DFT (r2SCAN) run on (21-37)-oriented NbMo6 surface (#166) finished: WF = 4.0 eV
MS-B86bl run on (010)-oriented Ag3SF2 surface (#71), 4.9 Å film (remark: doubtful) finished: WF = 5.0 eV
DFT (r2SCAN) run on Li2MgGa (P4/nmm), (312) surface finished: WF = 3.2 eV
DFT (r2SCAN) run on CoO2 (P42/mnm), (110) surface finished: WF = 7.2 eV
DFT (r2SCAN) run on (10-1)-oriented MnNb3O6 surface (#12), terminated by 4 O over a half-occupied layer of Mn and Nb finished: WF = 3.8 eV
DFT (r2SCAN) run on (001)-oriented La2Pd4InGa3 surface (#115), terminated by La over Pd finished: WF = 2.3 eV
DFT (r2SCAN) run on (10-10)-oriented AuNbS2 surface (#187), terminated by Nb over AuS2 finished: WF = 3.7 eV
DFT (PBEsol) run on (10-10)-oriented Y3AgAl3Ge2 surface (#189), 12.1 Å film finished: WF = 3.0 eV
DFT (r2SCAN) run on (111)-oriented Ti3Pt surface (#223) finished: WF = 3.6 eV
hybrid DFT (HSE06) run on MgHf2S4 (C2/m), (001) surface, 11.0 Å film finished: WF = 4.8 eV
DFT (PBEsol) run on Hf2Zr2S5Te3, substitutional Cl on the S site (Cl_S) (site 3 of 5) in a sheet, 1 in 15 finished: WF = 4.9 eV
DFT (r2SCAN) run on CaAu3Ga (Pa-3), (110) surface, ending in half a plane of Ca2Ga2 over Au finished: WF = 3.5 eV
DFT (r2SCAN) run on TiIn2 (I41/amd), (105) surface finished: WF = 4.1 eV
DFT (r2SCAN) run on BaNiSi, slab cut parallel to the (001) plane, about 8 Å thick (on the ordered crystal's own axes) finished: WF = 4.0 eV
DFT (PBEsol) run on (10-12)-oriented BaCuGe surface (#194) finished: WF = 3.1 eV
DFT (r2SCAN) run on (100)-oriented Mo2Cu3Ga8 surface (#220), terminated by 4 Cu over Mo2Cu finished: WF = 4.0 eV
hybrid DFT (HSE06) run on (100)-oriented Hf2Nb3TiC6 surface (#12), 4.8 Å film finished: WF = 3.6 eV
DFT (r2SCAN) run on Ti8O2N3 (C2/m), (221) surface finished: WF = 3.2 eV
DFT (r2SCAN) run on (001)-oriented URhGa5 surface (#123), terminated by 2 Ga over Rh finished: WF = 4.0 eV
DFT (PBEsol) run on Pd2AgSb (Fm-3m), (110) surface, 9.1 Å film finished: WF = 4.7 eV
DFT (r2SCAN) run on U4Tc7Si6 (Im-3m), (110) surface, ending in 2 Tc over 2 Si finished: WF = 4.3 eV
DFT (r2SCAN) run on (100)-oriented NiPt5 surface (#123), terminated by a half-occupied layer of Pt over NiPt2 finished: WF = 5.2 eV
DFT (r2SCAN) run on (102)-oriented LuCuZnAs2 surface (#62) finished: WF = 3.8 eV
DFT (PBEsol) run on (001)-oriented SrCaInN surface (#63), 14.8 Å film finished: WF = 3.2 eV
r²SCAN-L run on CoTeS, substitutional Se on the S site (Se_S) in a sheet, 1 in 12 (remark: doubtful) finished: WF = 4.5 eV
DFT (LDA) run on Co2Zn2B (C2/m), (100) surface finished: WF = 4.5 eV
DFT (r2SCAN) run on (100)-oriented Zr2TiAg surface (#123), terminated by TiAg over 2 Zr finished: WF = 3.6 eV
DFT (r2SCAN) run on (001)-oriented Sc4AsS2 surface (#63) finished: WF = 3.4 eV
HISS run on SrPtIn, slab cut parallel to the (001) plane, about 14 Å thick (on the ordered crystal's own axes), with Ni for the outermost Pt finished: WF = 3.4 eV
DFT (r2SCAN) run on LuFe2Si2 (I4/mmm), (101) surface, ending in half a plane of Lu over Fe finished: WF = 3.5 eV
DFT (r2SCAN) run on (021)-oriented YTi2O5 surface (#59), terminated by O (out of TiO) over O, Ti (out of TiO) and O finished: WF = 4.7 eV
DFT (r2SCAN) run on Ni4SiB (Pnma), (210) surface, no spin finished: WF = 5.0 eV